crystal & symmetry & case & theory & remark & result \\
\hline
InGa3N4 & P3m1 & electrons & r²SCAN+SOC & - & highest power factor normalised by the relaxation time at 300 K 1.5 ×10¹⁰ W/(m K² s); highest power factor normalised by the relaxation time at 600 K 4.0 ×10¹⁰ W/(m K² s); highest power factor normalised by the relaxation time at 900 K 7.2 ×10¹⁰ W/(m K² s) \\
gallium(II) sulfide & P6̄m2, hexagonal & holes in the valence band & r²SCAN+SOC & - & highest power factor normalised by the relaxation time at 300 K 7.7 ×10¹⁰ W/(m K² s); highest power factor normalised by the relaxation time at 600 K 17 ×10¹⁰ W/(m K² s) \\
defect chalcopyrite mercury gallium selenide & I4̄, tetragonal & conduction electrons & HSE06+SOC & - & largest ratio of power factor to scattering time at 600 K with a thermopower of at least 100 μV/K in magnitude 4.4 ×10¹⁰ W/(m K² s); largest ratio of power factor to scattering time at 900 K with a thermopower of at least 100 μV/K in magnitude 8.5 ×10¹⁰ W/(m K² s) \\
Pt1 S4 Sn1 & C2/m, monoclinic & conduction electrons & r²SCAN+SOC & - & highest power factor normalised by the relaxation time at 300 K 30 ×10¹⁰ W/(m K² s); highest power factor normalised by the relaxation time at 600 K 61 ×10¹⁰ W/(m K² s); highest power factor normalised by the relaxation time at 900 K 76 ×10¹⁰ W/(m K² s) \\
K1 Nd1 O3 Pd1 & C2/m, monoclinic & conduction electrons & r²SCAN+SOC & The undoped crystal's own electrons and holes change the coefficient by 10 μV/K or more up to 10¹⁹ per cm³ at 900 K, and the second set's often at heavier doping and lower temperature too. Those values hang on the gap, and on giving electrons and holes the same relaxation time. r2SCAN usually makes a gap too narrow. In the DFT code and without spin-orbit coupling, HSE06 gives these bands a gap of 2.35 eV & highest power factor normalised by the relaxation time at 300 K 28 ×10¹⁰ W/(m K² s); highest power factor normalised by the relaxation time at 600 K 51 ×10¹⁰ W/(m K² s); highest power factor normalised by the relaxation time at 900 K 72 ×10¹⁰ W/(m K² s) \\
Al2 Mo1 O6 & P4₂/mnm, tetragonal & conduction electrons & r²SCAN+SOC & The undoped crystal's own electrons and holes change the coefficient by 10 μV/K or more up to 10¹⁸ per cm³ at 900 K, and the second set's often at heavier doping and lower temperature too. Those values hang on the gap, and on giving electrons and holes the same relaxation time. r2SCAN usually makes a gap too narrow. HSE06 gives these bands a gap of 2.21 eV & highest power factor normalised by the relaxation time at 300 K 5.2 ×10¹⁰ W/(m K² s); highest power factor normalised by the relaxation time at 600 K 14 ×10¹⁰ W/(m K² s); highest power factor normalised by the relaxation time at 900 K 23 ×10¹⁰ W/(m K² s) \\
PZT 50/50 & I4mm, tetragonal & holes in the valence band & r²SCAN+SOC & - & highest power factor normalised by the relaxation time at 300 K 7.0 ×10¹⁰ W/(m K² s); highest power factor normalised by the relaxation time at 600 K 19 ×10¹⁰ W/(m K² s); highest power factor normalised by the relaxation time at 900 K 35 ×10¹⁰ W/(m K² s) \\
ecandrewsite (zinc metatitanate) & - & holes in the valence band & r²SCAN+SOC & - & highest power factor normalised by the relaxation time at 300 K 44 ×10¹⁰ W/(m K² s); highest power factor normalised by the relaxation time at 600 K 65 ×10¹⁰ W/(m K² s); highest power factor normalised by the relaxation time at 900 K 67 ×10¹⁰ W/(m K² s) \\
Ca2 Mg1 Mo1 O6 & P2₁/c, monoclinic & holes in the valence band & r²SCAN+SOC & The holes are so heavy that they may hop rather than move in bands, which the calculation assumes & highest power factor normalised by the relaxation time at 300 K 9.9 ×10¹⁰ W/(m K² s); highest power factor normalised by the relaxation time at 600 K 12 ×10¹⁰ W/(m K² s); highest power factor normalised by the relaxation time at 900 K 15 ×10¹⁰ W/(m K² s) \\
In1 S2 Sc1 & R3m, rhombohedral & conduction electrons & HSE06+SOC & - & largest ratio of power factor to scattering time at 300 K with a thermopower of at least 100 μV/K in magnitude 18 ×10¹⁰ W/(m K² s) \\
strontium nickelate & P6₃mc, hexagonal & conduction electrons & r²SCAN+U+SOC & - & highest power factor normalised by the relaxation time at 300 K 25 ×10¹⁰ W/(m K² s); highest power factor normalised by the relaxation time at 600 K 38 ×10¹⁰ W/(m K² s); highest power factor normalised by the relaxation time at 900 K 40 ×10¹⁰ W/(m K² s) \\
Ag3 P7 Sn1 & P2₁/m, monoclinic & conduction electrons & HSE06+SOC & - & largest ratio of power factor to scattering time at 300 K with a thermopower of at least 100 μV/K in magnitude 9.1 ×10¹⁰ W/(m K² s) \\